With DFT (r2SCAN), we obtain for KYCu2O4 (space group P4/mmm) an electron density of states mass of 2.3 m_e, an effective density of conduction states at 300 K of 8.5e+19 per cm³, a distance to the next conduction band of its spin of 0.00 eV, a hole mass of 0.49 m_e, a hole density of states mass of 4.1 m_e and an effective density of valence states at 300 K of 2.1e+20 per cm³.
Calculations on monoclinic lanthanum orthotantalate with DFT (r2SCAN) yield an electron density of states mass of 2.1 m_e, an effective density of conduction states at 300 K of 7.9e+19 per cm³, a distance to the next conduction band of 0.00 eV, a hole mass of 3.5 m_e, a hole density of states mass of 4.7 m_e and an effective density of valence states at 300 K of 2.6e+20 per cm³.
With r2SCAN+rVV10, we obtain for C21H24O8S2 (space group #1) an electron density of states mass of 5.4 m_e, an effective density of conduction states at 300 K of 3.2e+20 per cm³, a distance to the next conduction band of 0.43 eV, a hole mass of 10 m_e, a hole density of states mass of 7.9 m_e and an effective density of valence states at 300 K of 5.6e+20 per cm³.
Calculations on Na4FeO3 (space group Cc) with r2SCAN+U yield an electron density of states mass of 0.64 m_e, an effective density of conduction states at 300 K of 1.3e+19 per cm³, a distance to the next conduction band of its spin of 1.20 eV, a hole density of states mass of 17 m_e, an effective density of valence states at 300 K of 1.8e+21 per cm³ and a distance to the next valence band of its spin of 0.02 eV.